First-principles data

Formula, Space group, Functional, Result
BInPSb, P3m1, rSCAN, unit-cell volume (Z = 1) 86.79 Å³
Sn₂ZrS₆ (tin zirconium sulfide), P-3m1, DFT-LDA, volume of the conventional unit cell 193.8 Å³; number of atoms in the cell 9; volume per atom 21.54 Å³
C₄H₅NO₃, P2₁2₁2₁, SevenNet-0+D3(BJ) (machine-learned potential), unit cell volume 472.0 Å³; number of atoms in the cell 52
Na₅LiO₃ (sodium lithium oxide), Amm2, DFT (PBE), unit cell volume 227.3 Å³; number of formula units Z 2
sudburyite (PdSb), P6₃/mmc, r2SCAN meta-GGA, unit-cell volume (4 atoms) 82.52 Å³
NbSn₂S₆ (niobium tin sulfide), P-31m, rVV10, volume of the conventional unit cell 208.9 Å³; number of formula units Z 1
intermetallic Mg₆Pd₂AlGa, Pmm2, DFT (PBEsol), unit cell volume 189.2 Å³; number of formula units Z 1
A15 IrNb₃, -, DFT (PBEsol), conventional cell volume 133.5 Å³; number of formula units Z 2; volume per atom 16.69 Å³